First-principles data

## Al0.933Ru0.067P in F-43m, random alloy
HSE results
calculated energy band gap: 0.98 eV

## Cs3Mg2Br5Cl2 in No. 139
r2SCAN+rVV10 results
distance between the nearest magnesium and chlorine atoms: 2.45 Å
distance between the nearest magnesium and bromine atoms: 2.67 Å
distance between the nearest cesium and chlorine atoms: 3.43 Å
distance between the nearest cesium and bromine atoms: 3.63 Å

## NdMnSi in No. 129
r²SCAN results
K0: 75 GPa

## CaPt2ZnGa in No. 119
r²SCAN results
formation enthalpy: -0.84 eV atom⁻¹

## ZrSnS3 in No. 62, Zr antisite on the Sn site
r2SCAN+rVV10 with HSE06 band edges results
remark: further charges may be stable
double donor level (+2/+1) above Ev: 1.00 eV
double donor level (+2/+1) below Ec: 0.53 eV

## MoO2Br2 in No. 9
r2SCAN with spin–orbit coupling results
remark: The undoped crystal's own electrons and holes change the coefficient by 10 μV/K or more up to 10¹⁸ per cm³ at 900 K, and the second set's often at heavier doping and lower temperature too. Those values hang on the gap, and on giving electrons and holes the same relaxation time. r2SCAN usually makes a gap too narrow. HSE06 gives these bands a gap of 1.98 eV
thermopower S (undoped, best-conducting direction, 900 K): -141 μV/K
zero-doping Seebeck coefficient at 900 K in the second most conductive principal direction: -360 μV/K
S (undoped, third-best conducting axis, 900 K): 839 μV/K

## PrGaO3 in No. 62
r²SCAN results
largest principal value of the r2SCAN BTE lattice thermal conductivity tensor at 300 K: 6.56 W/m·K

## rhombohedral PtTe(0001) deposited on tetragonal ZrO2(001)
r2SCAN+rVV10 results
d_min (film–substrate): 3.08 Å
interfacial dipole shift: -0.62 eV